Computed values

compound & space group & system & theory & result & measured \\
\hline
ordered Al$_{0.5}$Ga$_{0.5}$N & P3m1 & periodic 3/3 multilayer & hybrid DFT (HSE06) & volumetric mass density 4.768 g cm⁻³; ⟨d$_{NN}$⟩ 1.907 Å; length of lattice vector a 3.143 Å; cell length c 15.23 Å; average distance between Ga and its 4 nearest neighbours 1.935 Å; average distance between Al and its 4 nearest neighbours 1.901 Å & - \\
TcPt$_4$ & P6$_3$/mmc & spin-restricted & DFT (r2SCAN) & volumetric mass density 19.38 g cm⁻³; cohesive energy of the solid 5.89 eV atom⁻¹; density of states at the Fermi energy 1.174 per eV per atom & - \\
Cs2TeO3 & P-3 & - & DFT (r2SCAN) & volumetric mass density 4.59 g cm⁻³; energy above the lowest-energy combination of other phases -122 meV per atom; cohesive energy of the solid 3.64 eV atom⁻¹ & - \\
K$_4$LiSn$_2$N$_3$ & P1 & - & DFT (r2SCAN) & volumetric mass density 2.43 g cm⁻³ & - \\
AgTiF$_6$ & P-1 & - & r²SCAN+U+rVV10 & volumetric mass density 4.25 g cm⁻³; energy above the lowest-energy combination of other phases -2 meV per atom & - \\
Sc$_2$RuPt & Fm-3m & - & DFT (r2SCAN) & volumetric mass density 9.54 g cm⁻³; energy above the lowest-energy combination of other phases 16 meV per atom; cohesive energy of the solid 6.03 eV atom⁻¹; density of states at the Fermi energy 0.23 per eV per atom & - \\
T-La2CuO4 & I4/mmm & - & r²SCAN+U & volumetric mass density 7.12 g cm⁻³; energy above the lowest-energy combination of other phases 28 meV per atom & La2CuO4 (Cmce): density 7.03 g/cm³ (single crystal, annealed in N2) \\
Ba$_3$Sn$_2$ & P4$_3$2$_1$2 & - & DFT (r2SCAN) & volumetric mass density 5.36 g cm⁻³; energy above the lowest-energy combination of other phases -3 meV per atom; cohesive energy of the solid 3.33 eV atom⁻¹ & - \\